DFT results

When MoTeO₆ (space group R3̄) (at a temperature of 600 K) is calculated with r2SCAN meta-GGA, the lattice thermal conductivity (a) is 8.5 W/(m K), the lattice thermal conductivity (b) is 8.5 W/(m K) and the lattice thermal conductivity (c) is 12 W/(m K).
We ran HSE06 + SOC on hole transport in UO₂F₂ (space group R3̄m) and found that its Seebeck coefficient at 600 K (doping 1e+18 per cm³) is 755 μV/K, its Seebeck coefficient at 600 K (doping 1e+19 per cm³) is 556 μV/K, its Seebeck coefficient at 600 K (doping 1e+20 per cm³) is 359 μV/K and its Seebeck coefficient at 600 K (doping 1e+21 per cm³) is 174 μV/K.
We ran r²SCAN+rVV10 on KAcTiS₄ (space group P2₁/m) and found that its electron effective mass is 2.10 electron masses.
We ran HSE06 hybrid DFT on the (112̄0) surface of Au₃Zn (space group P6̄m2) (slab thickness = 7.3 Å) and found that its density of states within about 0.2 eV of the Fermi level is 0.259 states/eV per atom.
We ran DFT-LDA on CoWSb₂ (space group P6₃/mmc) (remark: doubtful) and found that its density of states within about 0.2 eV of the Fermi level is 0.493 states/eV per atom.
When HfPtGa2 (space group Cmcm) is calculated with r2SCAN meta-GGA, the reflectance (450 nm) is 53 %, the reflectance (550 nm) is 52 %, the reflectance (633 nm) is 53 % and the reflectance (650 nm) is 55 %.
When SrAu2GaAl (space group P4/nmm) is calculated with r2SCAN meta-GGA, the unscreened plasma energy of free electrons is 5.08 eV, the least unscreened plasma energy over polarisations is 3.76 eV, the lowest plasmon is 9.09 eV, the plasmonic quality −ε1/ε2 at 633 nm is 0.44, the sunlight absorbed by an opaque piece is 32 % and the daylight through a 10 nm film is 25 %.
We ran r²SCAN+rVV10 on Sr₂IrSi (space group R3m) and found that its mean Bader charge (Sr) is 0.92 e, its mean Bader charge (Ir) is -2.22 e and its mean Bader charge (Si) is 0.38 e.
When CaNbF₆ (space group C2/m) is calculated with r2SCAN meta-GGA, the site moments (Nb) is 0.49 μB.
We ran r2SCAN meta-GGA on CrNi₂Ir (space group P4/mmm) and found that its quadrupole coupling size (Ni) is 6.24 MHz and its highest NQR line (Ni) is 3.18 MHz.
When IrCuGa₃ (space group C2/m) is calculated with r2SCAN meta-GGA, the bulk modulus is 131 GPa.
We ran r2SCAN meta-GGA on ZrV2Fe9 (space group R-3m) and found that its field gradient Vzz (Zr) is 7.99 ×10²¹ V/m², its field gradient's asymmetry (Zr) is 0.00, its quadrupole coupling size (Zr) is 34.0 MHz, its highest NQR line (Zr) is 10.2 MHz, its field gradient Vzz (V) is 1.10 ×10²¹ V/m² and its field gradient's asymmetry (V) is 0.00.